Calculated properties

According to r²SCAN, SrCaZn2Cl8 in I-4, No. 82 (applied [001]–[110] shear of +5.4%) has a strain energy of 2.956 meV/atom and a shear stress τ of 0.711 GPa.

At the r²SCAN level, Sr3Mg4Ag4 in Immm, No. 71 shows an interband part of Im ε(ω) at a photon energy of 3 eV of 4.1 and an interband part of Im ε(ω) at a photon energy of 5 eV of 2.0.

At the r²SCAN level, Hf6PtSn in P-3, No. 147 (under biaxial strain of +1.5% in the (0001) plane) shows a DOS within ~0.4 eV of E_F of 0.787 states/eV per atom, a strain energy of 6.350 meV/atom and an average in-plane normal stress (+ tensile, − compressive) of 3.242 GPa.

According to r²SCAN + SOC, electrons in CeHf7O16 in P-1, No. 2 (remark: The electrons are so heavy that they may hop rather than move in bands, which the calculation assumes) has a thermopower at 600 K for a doping level of 1e+18 cm⁻³ of -764 μV/K, a thermopower at 600 K for a doping level of 1e+19 cm⁻³ of -566 μV/K, a thermopower at 600 K for a doping level of 1e+20 cm⁻³ of -367 μV/K and a thermopower at 600 K for a doping level of 1e+21 cm⁻³ of -160 μV/K.

At the r²SCAN+U level, Ba3Fe2O5Br2 in I2_13, No. 199 (remark: has imaginary modes) shows a lowest phonon frequency ω_min (imaginary shown as negative) of -19 cm⁻¹ and a phonon cut-off frequency ν_max of 762 cm⁻¹.

At the r²SCAN+rVV10 with HSE06 band edges level, P63/mmc BN(0001) on Pnma ScAlO3(110) shows a valence-band offset (film minus the substrate) of 0.277 eV and a conduction-band offset (film minus the substrate) of -0.742 eV.

According to r²SCAN, BaSrSn in P-62m, No. 189 has a volume of 41.6 Å3/atom.

According to r²SCAN, LaAg4Al2 in I4/mmm, No. 139 has an interband part of Im ε(ω) at a photon energy of 0.5 eV of 60, an interband part of Im ε(ω) at a photon energy of 0.75 eV of 32, an interband part of Im ε(ω) at a photon energy of 1 eV of 27, an interband part of Im ε(ω) at a photon energy of 1.25 eV of 24, an interband part of Im ε(ω) at a photon energy of 1.5 eV of 22 and an interband part of Im ε(ω) at a photon energy of 2 eV of 22.

At the r²SCAN level, a (101) slab of La4YSn3 in I4/mcm, No. 140 (film 5.6 angstroms in thickness) shows a DOS within ~0.2 eV of E_F of 0.941 states/eV per atom.

According to HSE06 + SOC, electrons in Ba(BrO3)2·H2O in C2/c has a thermopower at 600 K for a doping level of 1e+18 cm⁻³ of -707 μV/K, a thermopower at 600 K for a doping level of 1e+19 cm⁻³ of -509 μV/K, a thermopower at 600 K for a doping level of 1e+20 cm⁻³ of -312 μV/K and a thermopower at 600 K for a doping level of 1e+21 cm⁻³ of -123 μV/K.

According to r²SCAN, Nb6Mo5Pd in Immm, No. 71 has a real part of the dielectric function at 633 nm of -13 and an imaginary permittivity ε″ at 633 nm of 34.

According to r²SCAN, a (010) slab of ScAlGe in Cmcm, No. 63 (a half-occupied layer of Al termination above Ge) has a WF of 4.23 eV.

According to MACE-MPA-0 (machine-learned potential), AgAl7 in P2/m, No. 10 has a wavenumber of the lowest-lying optical phonon at the Brillouin zone centre (negative if imaginary) of 65.10 cm⁻¹.

According to MACE-MPA-0 (machine-learned potential), Mn3WB8 in Fmmm, No. 69 has a volume of 7.7 Å3/atom.

At the r²SCAN level, a (112) slab of Pt2FeAl in I4/mmm, No. 139 (slab: large) shows an E_ads(C) from r2SCAN of 3.23 eV, an E_ads(O) from r2SCAN of -0.42 eV and an E_ads(C) − E_ads(O) (r2SCAN) of 3.65 eV.

At the r²SCAN level, Y2Sc4Si3O2 in I4/mmm, No. 139 shows an Y local moment of 0.06 μ_B and a Sc local moment of 0.04 μ_B.